Simulation summary

HoB2 [P6/mmm] by DFT-r2SCAN -> temperature coefficient of resistivity at 300 K 0.47 % per K, resistivity ρ at T = 77 K 1.4 μΩ-cm, resistivity of a 8 nm nanowire along the most favorable of the three axes at 300 K 26 μΩ-cm, current-weighted electron mean free path at 300 K 9.6 nm, τ<sub>Drude</sub> (300 K) 12 fs, κ<sub>el</sub> at 300 K from the Wiedemann–Franz relation 52 W/(m·K)
ZrSi2-type HfGe<sub>2</sub> by PBEsol with spin–orbit coupling -> temperature coefficient of resistivity at 300 K 0.36 % per K, resistivity ρ at T = 77 K 4.8 μΩ-cm, resistivity of a 8 nm nanowire along the most favorable of the three axes at 300 K 48 μΩ-cm, current-weighted electron mean free path at 300 K 8.8 nm, τ<sub>Drude</sub> (300 K) 14 fs, κ<sub>el</sub> at 300 K from the Wiedemann–Franz relation 24 W/(m·K)